First-principles data

crystal	symmetry	functional	remark	result
IrAl2	P4/mmm, No. 123	r2SCAN	-	conventional cell volume 50.78 Å³; number of formula units Z 1
Sc4SnGeSe2	P2/m, No. 10	AM05	-	unit cell volume (8 atoms) 170.5 Å³
cubic lithium bismuthide	-	rev-vdW-DF2	-	unit cell volume 307.6 Å³; number of formula units Z 4
Sc5IrGa2	I4/mmm	PBEsol	-	unit-cell volume (Z = 2) 296.5 Å³
rock salt potassium chloride	-	PBE	-	unit cell volume 257.1 Å³; number of atoms in the cell 8; volume per atom 32.14 Å³
TiSiO4	F-43m	LAK	-	conventional cell volume 496.1 Å³; number of formula units Z 4
Pt2CoNi4Al7	Pm, No. 6	SevenNet-l3i5 (machine-learned potential)	doubtful: it relaxed to a cell whose proportions differ from the given one's by over 8%	unit-cell volume 179.6 Å³; number of formula units Z 1
Y2Ga2Si2N	I4/mmm, No. 139	PET-MAD-S 1.6 (machine-learned potential)	-	unit cell volume 253.5 Å³; number of formula units Z 2
SrPtO3	R-3, No. 148	SevenNet-0 (machine-learned potential)	-	unit cell volume (hexagonal axes) 430.7 Å³; number of atoms in the cell 30
RbNaZn2Sb2	P-3m1	LDA	-	unit cell volume (6 atoms) 161.9 Å³
sodium auride	Pm-3m, No. 221	SCAN	-	volume of the conventional unit cell (Z = 1) 40.42 Å³
Zn2MnSnO6	Pc, No. 7	r2SCAN+U+rVV10	-	volume of the conventional unit cell 866.4 Å³; number of atoms in the cell 80; volume per atom 10.83 Å³
Mo3Co3Ge2Si2	Pm, No. 6	PBEsol	-	unit cell volume 137.3 Å³; number of atoms in the cell 10
Au5GeO4	P21/c, No. 14	HSE06	-	cell volume V 632.4 Å³; number of atoms in the cell 40
VIrCuGa	F-43m, No. 216	PET-OMat-S (machine-learned potential)	-	volume of the unit cell 218.8 Å³; number of formula units Z 4; volume per atom 13.68 Å³
TiVWN3	P-6, No. 174	MACE-MPA-0 (machine-learned potential)	-	unit cell volume 56.90 Å³; number of atoms in the cell 6
CsKTa2O6	Fm-3m, No. 225	rMS-RPBEl	-	cell volume 545.6 Å³; number of atoms in the cell 40
SrNi2Sb2	I4/mmm, No. 139	r2SCAN	-	unit cell volume (Z = 2) 212.7 Å³
ZnCdSeTe	R3m, No. 160	PET-MAD-S 1.6 (machine-learned potential)	-	conventional cell volume (hexagonal axes, 12 atoms) 344.3 Å³
Rb3C6H2	R-3m	r2SCAN+rVV10	-	unit cell volume (hexagonal axes) 586.7 Å³; number of formula units Z 3
SnSiO4	I41/amd, No. 141	PBEsol	-	unit cell volume 256.9 Å³; number of formula units Z 4
Cu4TeSe5	Pmmn, No. 59	r2SCAN	-	unit cell volume 419.2 Å³; number of atoms in the cell 20; volume per atom 20.96 Å³
Sm2Mn3Sb4S12	C2/m, No. 12	vdW-DF3-opt2	-	unit cell volume (Z = 2) 894.6 Å³; volume per atom 21.30 Å³
BaPt2O6	P-31m	r2SCAN	-	unit cell volume (Z = 1) 138.0 Å³
WMo2S6	P3m1, No. 156	PET-OMAD-S+D3(BJ) (machine-learned potential)	-	conventional cell volume 146.4 Å³; number of formula units Z 1
Sn3Zn2O5	R-3m, No. 166	PBE	-	unit cell volume (hexagonal axes, 30 atoms) 415.1 Å³
HfSnS4	Cmmm	PET-OMat-S (machine-learned potential)	-	unit cell volume (12 atoms) 280.3 Å³; volume per atom 23.35 Å³
Ba2IrNSe	P4/mmm, No. 123	r2SCAN+rVV10	-	conventional cell volume 124.3 Å³; number of atoms in the cell 5
Ni2CoO4	Pmma, No. 51	r2SCAN+U	-	unit cell volume 139.7 Å³; number of formula units Z 2
lead metastannate	P4mm, No. 99	PBEsol	-	unit cell volume 68.65 Å³; number of formula units Z 1
ZnMnF6	R-3, No. 148	r2SCAN+U	-	volume of the unit cell (hexagonal axes) 280.6 Å³; number of formula units Z 3
LiMgVO4	Cmcm	PBE	-	unit cell volume (28 atoms) 310.0 Å³